Simulation summary

Calculations on Li$_4$MnSi$_2$O$_7$ (Cc, no. 9) with r2SCAN+U yield a shortest Si–O distance of 1.61 Å, a shortest Li–O distance of 1.89 Å and a shortest Mn–O distance of 2.03 Å.

With r2SCAN+rVV10, we obtain for Ba$_2$Ca$_2$Sb$_2$S (I4/mmm, no. 139) a shortest Ca–S distance of 2.61 Å, a shortest Ba–S distance of 3.13 Å and a shortest Ca–Sb distance of 3.46 Å.